First-principles data

Crystal; Space group; System; Theory; Remark; Result
GaAlO3; R32; O vacancy, site 9e at 0.71 0 0.5; r2SCAN with HSE06 band edges; -; "zero-phonon line for electron capture in charge state +1 3.03 eV; dFC (electron capture, initial charge state +1) 1.71 eV; average phonon energy for electron capture in charge state +1 51 meV; lower limit of the Huang-Rhys parameter for electron capture at q = +1 33.5; classical nonradiative multiphonon (NMP) barrier for electron capture in charge state +1 0.26 eV; emission maximum assuming radiative electron capture by a center of charge +1 1.32 eV"
NbGaO4; C2/m, monoclinic; N replacing O (N_O), site 4i at 0.36 0 0.3; r2SCAN with HSE06 band edges; -; "zero-phonon line for electron capture in charge state 0 2.92 eV; dFC (electron capture, initial charge state 0) 1.10 eV; average phonon energy for electron capture in charge state 0 60 meV; lower limit of the Huang-Rhys parameter for electron capture at q = 0 18.2; classical nonradiative multiphonon (NMP) barrier for electron capture in charge state 0 0.75 eV; emission maximum assuming radiative electron capture by a center of charge 0 1.82 eV"
SiSeS; Cmmm, orthorhombic; N replacing Se (N_Se); r2SCAN+rVV10 with HSE06 band edges; further charges may be stable; "zero-phonon line for electron capture in charge state 0 2.01 eV; dFC (electron capture, initial charge state 0) 0.42 eV; average phonon energy for electron capture in charge state 0 46 meV; lower limit of the Huang-Rhys parameter for electron capture at q = 0 9.1; classical nonradiative multiphonon (NMP) barrier for electron capture in charge state 0 1.50 eV; emission maximum assuming radiative electron capture by a center of charge 0 1.59 eV"
Hf2Na5F13; C2/m, monoclinic; vacant Na site (Va_Na), site 4i at 0.16 0 0.43; r2SCAN with HSE06 band edges; further charges may be stable; "zero-phonon line for electron capture in charge state 0 6.25 eV; dFC (electron capture, initial charge state 0) 3.02 eV; average phonon energy for electron capture in charge state 0 49 meV; lower limit of the Huang-Rhys parameter for electron capture at q = 0 61.1; classical nonradiative multiphonon (NMP) barrier for electron capture in charge state 0 0.86 eV; emission maximum assuming radiative electron capture by a center of charge 0 3.23 eV"
Na4CdU3N8; R-3m; Cd on Na's site, site 3a at 0 0 0; r2SCAN with HSE06 band edges; -; "ZPL energy for hole capture by the 0 charge state 1.42 eV; Franck-Condon shift dFC for capture of a hole by a center of charge 0 0.19 eV; vertical emission energy for radiative hole capture by the 0 state 1.23 eV; emission FWHM at 300 K for hole capture in charge state 0 0.23 eV"
chalcopyrite CuBSe2; -; Co replacing Cu (Co_Cu); r2SCAN with HSE06 band edges; -; "zero-phonon line for electron capture in charge state +1 1.82 eV; dFC (electron capture, initial charge state +1) 0.18 eV; average phonon energy for electron capture in charge state +1 33 meV; lower limit of the Huang-Rhys parameter for electron capture at q = +1 5.5; classical nonradiative multiphonon (NMP) barrier for electron capture in charge state +1 3.68 eV; emission maximum assuming radiative electron capture by a center of charge +1 1.64 eV"
WSr3O6; P2_1/c, monoclinic; interstitial H atom (H_i); r2SCAN with HSE06 band edges; further charges may be stable; "ZPL energy for hole capture by the 0 charge state 3.55 eV; vertical emission energy for radiative hole capture by the 0 state 2.71 eV; emission FWHM at 300 K for hole capture in charge state 0 0.64 eV"
CdHgMg2Se4; I-42m, tetragonal; vacant Mg site (Va_Mg); r2SCAN+rVV10 with HSE06 band edges; further charges may be stable; "zero-phonon line for electron capture in charge state -1 0.83 eV; dFC (electron capture, initial charge state -1) 0.58 eV; average phonon energy for electron capture in charge state -1 17 meV; lower limit of the Huang-Rhys parameter for electron capture at q = -1 33.1; classical nonradiative multiphonon (NMP) barrier for electron capture in charge state -1 0.03 eV"
alpha-SrCN2; Pnma, orthorhombic; Sr self-interstitial (Sr_i); r2SCAN with HSE06 band edges; further charges may be stable; "ZPL energy for hole capture by the +1 charge state 3.09 eV; Franck-Condon shift dFC for capture of a hole by a center of charge +1 1.18 eV; vertical emission energy for radiative hole capture by the +1 state 1.92 eV; emission FWHM at 300 K for hole capture in charge state +1 0.62 eV"
MoMg3N4; Pmn2_1, orthorhombic; Mo on the N site (Mo_N), site 2a at 0 0.83 0.14; r2SCAN with HSE06 band edges; further charges may be stable; "ZPL energy for hole capture by the +1 charge state 2.57 eV; Franck-Condon shift dFC for capture of a hole by a center of charge +1 0.62 eV; vertical emission energy for radiative hole capture by the +1 state 1.95 eV; emission FWHM at 300 K for hole capture in charge state +1 0.47 eV"
3R-MoS2; R3m, rhombohedral; Cl replacing S (Cl_S), site 3a at 0 0 0.42; r2SCAN+rVV10 with HSE06 band edges; -; "ZPL energy for hole capture by the 0 charge state 0.97 eV; Franck-Condon shift dFC for capture of a hole by a center of charge 0 0.10 eV; mean phonon energy of the q → q + 1 hole-capture transition with q = 0 31 meV; lower limit of the Huang-Rhys parameter for hole capture at q = 0 3.2; classical barrier for nonradiative hole capture in charge state 0 1.85 eV; vertical emission energy for radiative hole capture by the 0 state 0.86 eV"
ZnWO4; P2/c; W vacancy; r2SCAN with HSE06 band edges; further charges may be stable; "ZPL energy for hole capture by the -2 charge state 2.30 eV; Franck-Condon shift dFC for capture of a hole by a center of charge -2 1.03 eV; mean phonon energy of the q → q + 1 hole-capture transition with q = -2 26 meV; lower limit of the Huang-Rhys parameter for hole capture at q = -2 40.1; classical barrier for nonradiative hole capture in charge state -2 0.39 eV; vertical emission energy for radiative hole capture by the -2 state 1.27 eV"
CrMgO4; Cmcm, orthorhombic; vacant O site (Va_O), site 8f at 0 0.25 0.04; r2SCAN with HSE06 band edges; further charges may be stable; "zero-phonon line for electron capture in charge state +2 2.08 eV; dFC (electron capture, initial charge state +2) 0.76 eV; classical nonradiative multiphonon (NMP) barrier for electron capture in charge state +2 0.57 eV; emission maximum assuming radiative electron capture by a center of charge +2 1.31 eV"
WCa3O6; R-3, rhombohedral; Ca on the W site (Ca_W), site 3b at 0 0 0.5; r2SCAN with HSE06 band edges; further charges may be stable; "zero-phonon line for electron capture in charge state -1 2.98 eV; dFC (electron capture, initial charge state -1) 0.56 eV; average phonon energy for electron capture in charge state -1 59 meV; lower limit of the Huang-Rhys parameter for electron capture at q = -1 9.5; emission maximum assuming radiative electron capture by a center of charge -1 2.42 eV"
PtP2S6; C2, monoclinic; N replacing S (N_S), site 4c at 0.24 -0.0 0.76; r2SCAN+rVV10 with HSE06 band edges; further charges may be stable; "ZPL energy for hole capture by the -1 charge state 1.01 eV; Franck-Condon shift dFC for capture of a hole by a center of charge -1 0.18 eV; mean phonon energy of the q → q + 1 hole-capture transition with q = -1 65 meV; lower limit of the Huang-Rhys parameter for hole capture at q = -1 2.8; classical barrier for nonradiative hole capture in charge state -1 0.95 eV; vertical emission energy for radiative hole capture by the -1 state 0.83 eV"
SrAs2O6; P-31m, trigonal; Sr self-interstitial (Sr_i); r2SCAN with HSE06 band edges; further charges may be stable; "ZPL energy for hole capture by the 0 charge state 3.46 eV; Franck-Condon shift dFC for capture of a hole by a center of charge 0 1.21 eV; mean phonon energy of the q → q + 1 hole-capture transition with q = 0 52 meV; lower limit of the Huang-Rhys parameter for hole capture at q = 0 23.1; classical barrier for nonradiative hole capture in charge state 0 1.05 eV; vertical emission energy for radiative hole capture by the 0 state 2.25 eV"